First-principles data

Task: estimate the r²SCAN result for SnSi(PO₄)₂ (space group C2/m, #12).
Answer: formation enthalpy -2.3 eV/atom

Task: estimate the r2SCAN+rVV10 result for orthorhombic Ta₅B₆(010)/orthorhombic NbB(010).
Answer: d_min (film–substrate) 2.36 angstrom

Task: estimate the HSE06 result for C₂₆H₃₄Br₂N₂ (space group P-1, #2).
Answer: theoretical Eg 4.7 eV

Q: What does r²SCAN give for Co₈In (space group I4/mmm, #139)?
A: The plasma energy is 5.36 eV, the RMS Fermi velocity is 4.78 ×10⁵ m/s, the figure of merit ρ0λ is 11.1 ×10⁻¹⁶ Ω m², the lowest free-carrier plasma energy is 4.94 eV, the highest plasma frequency ωp in any direction is 6.10 eV and the resistivity scaling figure of merit ρλ for the best axis is 7.01 ×10⁻¹⁶ Ω m².

Task: estimate the r²SCAN result for Y₂Mg₃Ag₂ (space group C2/m, #12).
Answer: imaginary part of the interband dielectric function at 0.5 eV 73, imaginary part of the interband dielectric function at 0.75 eV 50, imaginary part of the interband dielectric function at 1 eV 42, imaginary part of the interband dielectric function at 1.25 eV 28, imaginary part of the interband dielectric function at 1.5 eV 24 and imaginary part of the interband dielectric function at 2 eV 15

Task: estimate the HSE06 result for Cs₂KBi₂Br₉ (space group P-3m1, #164).
Answer: theoretical Eg 3.1 eV

Q: What does r²SCAN give for CaCr₂As₂ (space group I4/mmm, #139)?
A: The stiffness matrix element C11 is 107 GPa, the stiffness matrix element C12 is 40.0 GPa, the stiffness matrix element C13 is 45.3 GPa, the stiffness matrix element C33 is 85.0 GPa, the stiffness matrix element C44 is 17.7 GPa and the stiffness matrix element C66 is 31.4 GPa.

Task: estimate the r2SCAN+U result for FeRuO₄ (space group P2₁/c, #14).
Answer: 3d orbital population per Fe atom (occupied states) 5.6, occupied Fe 3d band center relative to the valence band maximum -6.23 eV, 4d orbital population per Ru atom (occupied states) 5.6, occupied Ru 4d band center relative to the valence band maximum -4.46 eV, 2p orbital population per O atom (occupied states) 4.9 and occupied O 2p band center relative to the valence band maximum -3.70 eV

Task: estimate the HSE06 result for C₂₂H₁₈Cl₂N₂Pd (space group P-1, #2).
Answer: theoretical Eg^dir 3.85 eV and theoretical band gap including spin-orbit coupling 3.79 eV

Q: What does r²SCAN give for the neutral O vacancy in LaIr₂O₆ (space group P-31m, #162)?
A: The net magnetic moment of the vacancy supercell relative to the pristine supercell is 0.00 μB.

Task: estimate the r2SCAN+D3(BJ) result for orthorhombic calcium metagermanate perovskite (+0.5% [001] uniaxial strain).
Answer: min. optical phonon freq. at Γ (imag. as negative) 150.6 cm-1, ε∞ (isotropic average) 4.053 and long-wavelength refractive index n∞ averaged over polarisation directions 2.013

Task: estimate the r²SCAN result for caesium lanthanum sulfate (CsLa(SO₄)₂) (space group P-3, #147).
Answer: E above hull 55 meV/atom, cohesive energy 5.01 eV/atom and mass per unit volume 3.40 g/cm^3
As measured, CsLa(SO4)2 (monoclinic, P21/c) has a density of 4.19 g/cm³.

Task: estimate the r2SCAN+rVV10 result for NaAc₂InTe₄ (space group P2/m, #10).
Answer: density of states effective mass for electrons 1.0 m_e, effective DOS Nc (T = 300 K) 2.6e+19 per cm³, energy separation to the next conduction band 0.00 eV, effective mass of a hole (m*h) 0.29 m_e, m*_DOS,h 0.28 m_e and effective DOS Nv (T = 300 K) 3.8e+18 per cm³

Q: What does r²SCAN give for sodium chlorate (NaClO₃) (space group P2₁3, #198)?
A: The gravimetric heat capacity at constant volume (298 K) is 0.863 J g⁻¹ K⁻¹.

Q: What does r²SCAN give for Nb₃Cu₃C (space group Fd-3m, #227)?
A: The imaginary part of the interband dielectric function at 0.5 eV is 109, the imaginary part of the interband dielectric function at 0.75 eV is 62, the imaginary part of the interband dielectric function at 1 eV is 43, the imaginary part of the interband dielectric function at 1.25 eV is 33, the imaginary part of the interband dielectric function at 1.5 eV is 27 and the imaginary part of the interband dielectric function at 2 eV is 22.

Q: What does r2SCAN shifted to the HSE06 gap give for BaSrZr2O6 (space group Cmmm)?
A: The threshold energy for direct absorption of 1 per micrometer is 5.11 eV, the theoretical onset–gap separation (E_onset − E_gap) is 0.41 eV, the threshold energy for direct absorption of 10 per micrometer is 5.64 eV, the α_dir(589 nm) is 0.00 per μm and the ideal solar cell efficiency η (thickness L = 0.5 μm, direct absorption) is 0.0 %.